First-principles data

When CeSi2 in #141 is calculated with DFT (r2SCAN), the elastic constant (C11) is 116 GPa, the elastic constant (C12) is 39.0 GPa, the elastic constant (C13) is 72.0 GPa, the elastic constant (C33) is 149 GPa, the elastic constant (C44) is 35.7 GPa and the elastic constant (C66) is 59.2 GPa.
When ScFeCo2 in R-3m is calculated with DFT (r2SCAN), the elastic constant (C11) is 209 GPa, the elastic constant (C12) is 124 GPa, the elastic constant (C13) is 95.5 GPa, the elastic constant (C33) is 270 GPa, the elastic constant (C44) is 65.0 GPa and the elastic constant (C14) is 13.4 GPa.
We ran DFT (r2SCAN) on Fe5Ni in Cmmm and found that its elastic constant (C11) is 237 GPa, its elastic constant (C12) is 151 GPa, its elastic constant (C13) is 172 GPa, its elastic constant (C22) is 300 GPa, its elastic constant (C23) is 83.5 GPa and its elastic constant (C33) is 316 GPa.
We ran DFT (r2SCAN) on Ca2SiF8 in #12 and found that its elastic constant (C11) is 173 GPa, its elastic constant (C12) is 18.2 GPa, its elastic constant (C13) is 65.8 GPa, its elastic constant (C22) is 145 GPa, its elastic constant (C23) is 30.1 GPa and its elastic constant (C33) is 163 GPa.
When MgCdSi2As4 in #82 is calculated with DFT (r2SCAN), the elastic constant (C16) is -0.8 GPa.
We ran DFT (r2SCAN) on Zr3SnCN in #164 and found that its elastic constant (C11) is 308 GPa, its elastic constant (C12) is 89.8 GPa, its elastic constant (C13) is 107 GPa, its elastic constant (C33) is 294 GPa, its elastic constant (C44) is 108 GPa and its elastic constant (C14) is -1.4 GPa.
When CaY2MoO6 in #1 is calculated with r2SCAN+U, the elastic constant (C45) is 1.6 GPa, the elastic constant (C46) is -7.3 GPa and the elastic constant (C56) is -1.2 GPa.
When NbW3S8 in #25 is calculated with r2SCAN+rVV10, the elastic constant (C11) is 240 GPa, the elastic constant (C12) is 9.4 GPa, the elastic constant (C13) is 58.9 GPa, the elastic constant (C22) is 56.3 GPa, the elastic constant (C23) is 9.6 GPa and the elastic constant (C33) is 238 GPa.
We ran DFT (r2SCAN) on PON in #1 and found that its elastic constant (C45) is -0.2 GPa, its elastic constant (C46) is -0.2 GPa and its elastic constant (C56) is -0.6 GPa.
When Nb6RuIr in #200 is calculated with DFT (r2SCAN), the elastic constant (C11) is 430 GPa, the elastic constant (C12) is 126 GPa and the elastic constant (C44) is 76.5 GPa.
We ran DFT (r2SCAN) on HfTi2Mo in #71 and found that its elastic constant (C11) is 236 GPa, its elastic constant (C12) is 96.4 GPa, its elastic constant (C13) is 82.5 GPa, its elastic constant (C22) is 212 GPa, its elastic constant (C23) is 89.7 GPa and its elastic constant (C33) is 201 GPa.
We ran DFT (r2SCAN) on Hf2Ni21B6 in Fm-3m and found that its elastic constant (C11) is 366 GPa, its elastic constant (C12) is 186 GPa and its elastic constant (C44) is 96.2 GPa.
We ran DFT (r2SCAN) on Sr2Pd5Pt5 in Pmmm and found that its elastic constant (C11) is 282 GPa, its elastic constant (C12) is 107 GPa, its elastic constant (C13) is 101 GPa, its elastic constant (C22) is 241 GPa, its elastic constant (C23) is 99.7 GPa and its elastic constant (C33) is 222 GPa.
When Cu5Ge2S7 in C2 is calculated with DFT (r2SCAN), the elastic constant (C46) is -0.7 GPa.
When Y6As3P2S in #12 is calculated with DFT (r2SCAN), the elastic constant (C44) is 84.8 GPa, the elastic constant (C55) is 54.2 GPa, the elastic constant (C66) is 51.3 GPa, the elastic constant (C15) is 15.6 GPa, the elastic constant (C25) is -8.4 GPa and the elastic constant (C35) is -7.0 GPa.
We ran r2SCAN+U on Ni4CoO8 in C2/m and found that its elastic constant (C44) is 49.1 GPa, its elastic constant (C55) is 45.8 GPa, its elastic constant (C66) is 114 GPa, its elastic constant (C15) is 3.4 GPa, its elastic constant (C25) is -3.8 GPa and its elastic constant (C35) is 1.2 GPa.